DFT results

r2SCAN+D3(BJ) gives monoclinic La2YF3Br6 (space group C2/m) a unit cell volume of 730.8 Å³, a number of formula units Z of 2 and a volume per atom of 30.45 Å³.
r2SCAN+D4 predicts that AgI-IV has a unit-cell volume of 127.1 Å³ and a number of atoms in the cell of 4.
GGA-PBE predicts that zinc-blende InP (space group F-43m) has a conventional cell volume (Z = 4) of 211.1 Å³.
HSE gives trigonal tantalum niobium molybdenum phosphide TaNb2MoP4 (space group P3m1) a unit cell volume (8 atoms) of 122.0 Å³.
GGA-PBE gives tetragonal PbSiGe2 (space group P-4m2) a unit cell volume of 108.2 Å³ and a number of atoms in the cell of 4.
rVV10 predicts that H4SnP2F2 (space group C2/m) has a unit-cell volume (18 atoms) of 262.3 Å³.
r2SCAN+rVV10 gives orthorhombic AgInOF2 (space group Pnma) a cell volume V of 270.0 Å³ and a number of formula units Z of 4.
r²SCAN gives tetragonal lithium beryllium fluoride Li3BeF5 (space group P4/nmm) a volume of the unit cell (Z = 2) of 164.7 Å³.
LDA gives hexagonal Al2GaB3N3P3 (space group P-62m) a unit cell volume of 171.1 Å³ and a number of formula units Z of 1.
r2SCAN+rVV10 predicts that tetragonal Tl3Cu2Br2Cl5 (space group I4/mmm) has a unit cell volume (24 atoms) of 593.3 Å³.
HSE gives rhombohedral HgZnSeS (space group R3m) a volume of the conventional unit cell (hexagonal axes) of 293.6 Å³ and a number of atoms in the cell of 12.
GGA-PBEsol predicts that cubic KBaTiNbO6 (space group F-43m) has a unit cell volume of 504.0 Å³ and a number of atoms in the cell of 40.